Computed values

DyP5 (1 0 -1) surface (P21/m), top layer 2 P, then DyP2, from the bulk band edges by DFT-r2SCAN (remark: 4f levels left out) -> surface ionization potential (IP) 5.61 eV
ZnO, pair made of a nitrogen atom occupying an oxygen lattice site and an oxygen monovacancy (N_O–V_O) by DFT-r2SCAN -> relative energy of the most stable configuration found at 4.56 Å separation (q = +1, closest pair set to zero) 0.31 eV
RhPdGe (Pnma) by DFT-r2SCAN -> shear modulus 47.1 GPa, Young's modulus (Y) 130 GPa, Poisson ratio (ν) 0.38, ρ 10.7 g/cm³, B 168 GPa, Ranganathan–Ostoja-Starzewski anisotropy index 1.2
LaEuGa3O7 (Cmm2) by DFT-r2SCAN -> worst-axis ρ_0λ 236 ×10⁻¹⁶ Ω m², current spin polarization -7 %
BiAl2SbO8 (Cmmm) by DFT-r2SCAN -> E_hull 69 meV atom⁻¹, atomization energy per atom 4.96 eV per atom, ρ 6.66 g/cm³, ΔH_f (incl. SOC) -2.027 eV per atom
Y4PdCu3 (Pmm2) by DFT-r2SCAN -> mean Bader atomic volume of yttrium 17.4 Å^3, mean Bader atomic volume of palladium 28.9 Å^3, mean Bader atomic volume of copper 25.2 Å^3
K2HfF6 (C2/c), valence-band holes by r²SCAN+SOC (remark: The holes are so heavy that they may hop rather than move in bands, which the calculation assumes) -> 900 K Seebeck coefficient when doped to 1e+18 carriers per cubic centimeter 834 μV/K, 900 K Seebeck coefficient when doped to 1e+19 carriers per cubic centimeter 636 μV/K, 900 K Seebeck coefficient when doped to 1e+20 carriers per cubic centimeter 437 μV/K, 900 K Seebeck coefficient when doped to 1e+21 carriers per cubic centimeter 235 μV/K
HfNi2Zn (P63/mmc) by DFT-r2SCAN -> spectral extent of optical hyperbolicity 0.00 eV, absorptive part ε_2 of the interband dielectric function averaged from 800 to 2500 nm 35